Simulation summary

With HSE06 trap levels in a Markov noise model with charge-sheet steps, we obtain for fourfold F beside Y in HfO2, 3.2 nm on 1.4 nm of SiO2 a log₁₀ of the random telegraph noise (RTN) in µV of 2.30.